Simulation summary

HSE06 run on (102)-oriented tetragonal SrCuSF surface in P4/nmm, outermost layer CuF, subsurface SrS, from the bulk band edges finished: conduction band minimum below the vacuum level = 1.37 eV
HSE06 run on (111)-oriented double perovskite NaBa2ReO6 surface, outermost layer a half layer of Na, subsurface Ba, from the bulk band edges finished: conduction band minimum below the vacuum level = 1.37 eV
r2SCAN run on beta-Li3TaO4 in C2/c, (001) surface, ending in Li3TaO4 over Li3TaO4, from the bulk band edges finished: conduction band minimum below the vacuum level = 1.86 eV
HSE06 run on Rb2AgAsS4 in P-1, (001) surface, ending in S over Rb, from the bulk band edges finished: conduction band minimum below the vacuum level = 2.35 eV
HSE06 run on (11-20)-oriented rhombohedral Lu3AlO6 surface in R-3, outermost layer a half layer of O, subsurface O and 2 Lu, from the bulk band edges finished: conduction band minimum below the vacuum level = 0.36 eV
HLE17 run on (010)-oriented orthorhombic BeZnS2 surface in Pmn2_1, 14.5 Å slab finished: conduction band minimum below the vacuum level = 3.35 eV
PBEsol run on (10-10)-oriented trigonal Rb2NaIrBr6 surface in P-3m1, 19.1 Å slab finished: conduction band minimum below the vacuum level = 3.08 eV
PBEsol run on (100)-oriented tetragonal HfAsP surface in P4/nmm, 3.6 Å slab finished: conduction band minimum below the vacuum level = 4.72 eV